Computed values

F-43m ZnTe(100) on F-43m InP(100), fit 2; r2SCAN+rVV10; minimum distance across the interface: 2.33 angstrom
La2TiO5(001) (Pnma)/NdAlO3(10-14) (R-3c); r2SCAN+rVV10; minimum interfacial distance: 1.92 angstrom; potential step due to the interface dipole: -1.50 eV
NbAu2(11-20) (P6/mmm)/Ca3Ti2O7(100) (Cmc2_1); r2SCAN+rVV10; minimum interfacial distance: 1.91 angstrom; potential step due to the interface dipole: 2.99 eV
NbSe2(0001) (P6_3/mmc)/Si3N4(10-10) (P6_3/m); r2SCAN+rVV10; minimum interfacial distance: 2.45 angstrom; potential step due to the interface dipole: -0.86 eV
MgPd(100) (Pm-3m)/In2O3(100) (Ia-3); r2SCAN+rVV10; minimum interfacial distance: 1.93 angstrom
TiIr3(100) (Pm-3m)/SrZrO3(100) (Pm-3m); r2SCAN+rVV10; minimum interfacial distance: 2.06 angstrom; potential step due to the interface dipole: 2.95 eV
Ir(111) (Fm-3m)/RbCl(100) (Fm-3m); r2SCAN+rVV10; minimum interfacial distance: 2.53 angstrom; potential step due to the interface dipole: 2.04 eV
I4/mcm Hf2Ge(101) on Fm-3m PbSe(100); r2SCAN+rVV10; minimum interfacial distance: 2.54 angstrom
CuAu3(110) (Pm-3m)/YInO3(11-20) (P6_3cm); r2SCAN+rVV10; minimum interfacial distance: 1.96 angstrom; potential step due to the interface dipole: 0.95 eV
Pmna PdP2O6(010) on F-43m InAs(110); r2SCAN+rVV10; minimum interfacial distance: 2.16 angstrom
Pb(110) (Fm-3m)/SrN6(011) (Fddd); r2SCAN+rVV10; minimum interfacial distance: 2.88 angstrom; potential step due to the interface dipole: 0.221 eV
P-62m TaN(10-10) on R-3m Ba3P2O8(01-15); r2SCAN+rVV10; minimum interfacial distance: 2.10 angstrom; potential step due to the interface dipole: 1.02 eV